KTlSiTe2Se in C2/m by r2SCAN+rVV10 => cell volume V (24 atoms) 813.1 Å³
Dy4Si2O7S3 in I41/amd by DFT-r2SCAN => unit cell volume 1846 Å³, number of formula units Z 8
K2OsBr6 (potassium hexabromoosmate) in C2/m by DFT-HSE06 => unit cell volume (Z = 2) 586.8 Å³
ScInO3 in R32 by DFT-PBEsol => unit cell volume (hexagonal axes, Z = 6) 366.4 Å³
MoWOF8 in Cm by vdW-DF-C09 => unit-cell volume (Z = 2) 325.3 Å³, volume per atom 14.78 Å³
WGeSi in I4mm by rev-vdW-DF2 => cell volume V 87.75 Å³, number of formula units Z 2
Hf2Zn2N in P-3m1 by DFT-r2SCAN => cell volume V (5 atoms) 77.40 Å³, volume per atom 15.48 Å³
Y8Cu2S in C2/m by DFT-r2SCAN => volume of the unit cell 604.8 Å³, number of formula units Z 2, volume per atom 27.49 Å³
KAlSeS in C2 by PET-OMAD-S (machine-learned potential) => conventional cell volume (Z = 4) 442.9 Å³, volume per atom 27.68 Å³
Sc3SeS2 in C2/m by PET-OMAD-S (machine-learned potential) => cell volume 214.8 Å³, number of atoms in the cell 12, volume per atom 17.90 Å³
ScNi2Si in P63/mmc by DFT-r2SCAN => cell volume V 108.9 Å³, number of atoms in the cell 8
NiAuSn8Sb10 in Cmmm by DFT-r2SCAN => cell volume 1093 Å³, number of atoms in the cell 40
ScPtGaAl in Amm2 by DFT-r2SCAN => cell volume V 273.0 Å³, number of atoms in the cell 16
MgGaAlSi10O24 in P1 by DFT-PBEsol => volume of the conventional unit cell (Z = 1) 765.9 Å³
NiMn2O4 (nickel manganite) in P4122 by r2SCAN+U => volume of the unit cell 296.5 Å³, number of atoms in the cell 28, volume per atom 10.59 Å³
Ti5W in P6/mmm by MS0 => volume of the unit cell 99.03 Å³, number of formula units Z 1, volume per atom 16.51 Å³
MnAuO3 in P21/m by DFT-r2SCAN (remark: not the ground state) => volume of the unit cell (10 atoms) 129.4 Å³
LaYBi2 in C2/m by WC => volume of the conventional unit cell 262.6 Å³, number of atoms in the cell 8
WMoRu3Ir3 in Amm2 by TM => unit cell volume (Z = 2) 226.3 Å³, volume per atom 14.15 Å³
Cs2Mg(TeO3)2 in R-3m by r2SCAN+rVV10 => volume of the conventional unit cell (hexagonal axes) 614.8 Å³, number of formula units Z 3
ZrBr4 in P2/c by r2SCAN+rVV10 => cell volume (Z = 2) 321.2 Å³
RbTbSe2 in R-3m by BEEF-vdW => unit-cell volume (hexagonal axes) 383.4 Å³, number of atoms in the cell 12
HgZn2SeTe2 in Imm2 by MACE-MPA-0 (machine-learned potential) => cell volume 360.6 Å³, number of formula units Z 2, volume per atom 30.05 Å³
Hf5Ga3S in P63/mcm by DFT-r2SCAN => unit cell volume 331.4 Å³, number of atoms in the cell 18
Sr3Ni4Ge4 in Immm by DFT-r2SCAN => volume of the conventional unit cell 435.2 Å³, number of atoms in the cell 22
Sr2CdSe3 in Immm by DFT-PBEsol => volume of the conventional unit cell (12 atoms) 327.3 Å³
Sr2CoSi2O7 in C2/c by r2SCAN+U => unit cell volume (Z = 4) 655.2 Å³
Sr2Ca6Ir in Fm-3m by DFT-r2SCAN => volume of the conventional unit cell 1498 Å³, number of atoms in the cell 36, volume per atom 41.60 Å³
Al5P2Sb2As in P1 by DFT-r2SCAN => unit cell volume 242.3 Å³, number of atoms in the cell 10
AgScGe2O6 in R-3 by SevenNet-0 (machine-learned potential) => volume of the unit cell (hexagonal axes) 425.5 Å³, number of atoms in the cell 30
In2GaAlO6 in Cm by DFT-PBE => conventional cell volume 243.9 Å³, number of atoms in the cell 20, volume per atom 12.19 Å³
CSiO4 in I41md by DFT-r2SCAN => conventional cell volume 227.0 Å³, number of atoms in the cell 24